Calculated properties

Calculations on beta-Sn3N4 (P63/m) with SCAN yield a volume of the unit cell (14 atoms) of 233.0 Å³ and a volume per atom of 16.64 Å³. With GGA-PBEsol, we obtain for Mg2PbSiAs4 (I-4) a unit cell volume of 417.0 Å³ and a number of atoms in the cell of 16. Calculations on ThCuGeN (P4/nmm) with r²SCAN yield a unit cell volume of 141.4 Å³ and a number of formula units Z of 2. With PET-OMat-S (machine-learned potential), we obtain for RuCu5 (Pm) a unit cell volume of 73.65 Å³ and a number of formula units Z of 1. Calculations on CoPt3Al4 (R3) with HSE yield a unit cell volume (hexagonal axes, 24 atoms) of 332.6 Å³ and a volume per atom of 13.86 Å³. With r²SCAN, we obtain for Ti3Nb2C4 (C2/m) a unit cell volume of 209.7 Å³ and a number of formula units Z of 2. Calculations on LuYO3 (P63/mmc) with GGA-PBE yield a volume of the conventional unit cell of 151.6 Å³, a number of atoms in the cell of 10 and a volume per atom of 15.16 Å³. With GGA-PBEsol, we obtain for AuAl (P213) a cell volume of 130.9 Å³, a number of atoms in the cell of 8 and a volume per atom of 16.36 Å³. Calculations on LaThPt4Si4 (Cmmm) with SevenNet-l3i5 (machine-learned potential) yield a unit cell volume (Z = 2) of 367.3 Å³ and a volume per atom of 18.37 Å³. Calculations on RhAuNi2Ge2 (P4mm) with MACE-MPA-0 (machine-learned potential) yield a unit-cell volume (6 atoms) of 84.73 Å³ and a volume per atom of 14.12 Å³. With r²SCAN+U, we obtain for Co3Mn4O8 (R-3m) a unit cell volume (hexagonal axes) of 481.5 Å³, a number of formula units Z of 3 and a volume per atom of 10.70 Å³. Calculations on Ir3Pt2P2 (Cmcm) with r²SCAN+rVV10 yield a volume of the unit cell of 405.7 Å³ and a number of atoms in the cell of 28.